C14 ScFe₂ was studied in MACE-MPA-0 (machine-learned potential), where its unit-cell volume (12 atoms) equals 172.4 Å³ and its volume per atom equals 14.36 Å³.
Within DFT (PBEsol), rubidium thallium lead chloride (RbTlPb₂Cl₆) in #146 is found to have a unit-cell volume (hexagonal axes) of 999.1 Å³ and a number of atoms in the cell of 30.
Within r2SCAN meta-GGA, barium carbide (BaC₆) in #194 is found to have a unit-cell volume of 171.1 Å³ and a number of atoms in the cell of 14.
sursassite (Mn₂Al₃Si₃O₁₁(OH)₃) was studied in r2SCAN meta-GGA, where its unit-cell volume equals 454.0 Å³ and its number of formula units Z equals 2.
Within r2SCAN meta-GGA, magnesium aluminum sulfide (Mg₂Al₂S₅) in #164 is found to have a unit-cell volume (9 atoms) of 182.8 Å³.
Within DFT-LDA, RbAgC₂N₂ in #166 is found to have a unit-cell volume (hexagonal axes, Z = 3) of 418.8 Å³.
thallium potassium lead iodide (TlKPb₂I₆) in #123 was studied in MACE-MPA-0 (machine-learned potential), where its unit-cell volume equals 509.4 Å³ and its number of formula units Z equals 1.
Within HSE06 hybrid DFT, HfAl₃C₂N₂ in #12 is found to have a unit-cell volume of 163.2 Å³ and a number of atoms in the cell of 16.
Sr2NBr in R-3m was studied in PET-MAD-S 1.6 (machine-learned potential), where its unit-cell volume (hexagonal axes) equals 295.5 Å³, its number of atoms in the cell equals 12 and its volume per atom equals 24.63 Å³.
Within DFT (PBE), InGa₂Bi₃ intermetallic in #119 is found to have a unit-cell volume of 428.8 Å³ and a number of atoms in the cell of 12.
barium strontium chromium oxide (Ba₂SrCr₂O₈) in #1 was studied in r2SCAN+U, where its unit-cell volume (Z = 1) equals 196.3 Å³ and its volume per atom equals 15.10 Å³.
Within DFT (PBEsol), BaMg₂Ga₆ intermetallic in #71 is found to have a unit-cell volume of 387.3 Å³ and a number of atoms in the cell of 18.
AlAsSiS in #156 was studied in r2SCAN+D3(BJ), where its unit-cell volume equals 89.67 Å³, its number of formula units Z equals 1 and its volume per atom equals 22.42 Å³.
Within HSE06 hybrid DFT, NaAcPb2S4 in Cccm is found to have a unit-cell volume (Z = 4) of 857.4 Å³ and a volume per atom of 26.79 Å³.
AuCu₂SiS₄ in #121 was studied in r2SCAN meta-GGA, where its unit-cell volume (16 atoms) equals 296.5 Å³.
Within HSE06 hybrid DFT, CaGa₂GeO₆ in #148 is found to have a unit-cell volume (hexagonal axes) of 360.8 Å³ and a number of formula units Z of 3.
Within r2SCAN meta-GGA, cobalt tungsten fluoride (CoWF₆) in #148 is found to have a unit-cell volume (hexagonal axes) of 313.8 Å³ and a number of formula units Z of 3.
InAl₂NSb₂ in #8 was studied in DFT (PBEsol), where its unit-cell volume equals 266.3 Å³, its number of atoms in the cell equals 12 and its volume per atom equals 22.19 Å³.
Within DFT (PBEsol), Sn₃Si₅GeC₃ in #8 is found to have a unit-cell volume (Z = 2) of 434.8 Å³.
Within DFT (PBE), MgZn₃Si₄N₈ in #166 is found to have a unit-cell volume (hexagonal axes) of 419.9 Å³ and a number of atoms in the cell of 48.
Within MACE-MPA-0 (machine-learned potential), hafnium zirconium titanium oxide (Hf₂ZrTiO₈) in #115 is found to have a unit-cell volume (12 atoms) of 133.7 Å³.
Ru2CoAl in P4/mmm was studied in PET-OMat-S (machine-learned potential), where its unit-cell volume (4 atoms) equals 51.74 Å³.
Within r2SCAN meta-GGA, hafnium osmium zinc germanide (HfOs₄Zn₂Ge) in #123 is found to have a unit-cell volume (Z = 1) of 116.0 Å³ and a volume per atom of 14.50 Å³.
Within DFT (PBEsol), Sn₂Si₄CGe₅ in #146 is found to have a unit-cell volume (hexagonal axes, Z = 3) of 757.7 Å³.
SnSi5 in Cmc21 was studied in GFN1-xTB (tight binding), where its unit-cell volume (24 atoms) equals 596.2 Å³.
Within MS-B86bl, Fe2InSi in P4/mmm is found to have a unit-cell volume of 50.75 Å³ and a number of atoms in the cell of 4.
TlYbZnCl7 in P-1 was studied in r2SCAN meta-GGA, where its unit-cell volume equals 1185 Å³ and its number of formula units Z equals 4.
Within BLYP, LaSi₂NbO₈ in #119 is found to have a unit-cell volume of 300.2 Å³ and a number of formula units Z of 2.
Within r2SCAN meta-GGA, CaZn₂Al₂ intermetallic in #139 is found to have a unit-cell volume of 189.9 Å³, a number of formula units Z of 2 and a volume per atom of 18.99 Å³.
ordered HgSe₀.₂₅Te₀.₇₅ in #6 was studied in PET-OMat-S (machine-learned potential), where its unit-cell volume (8 atoms) equals 282.7 Å³ and its volume per atom equals 35.34 Å³.
W₃Nb₂MoRu₃Ni₃ in #2 was studied in PET-OMat-S (machine-learned potential), where its unit-cell volume equals 173.5 Å³, its number of atoms in the cell equals 12 and its volume per atom equals 14.46 Å³.
InGa5B2Sb8 in R3m was studied in HSE06 hybrid DFT, where its unit-cell volume (hexagonal axes) equals 1287 Å³ and its number of formula units Z equals 3.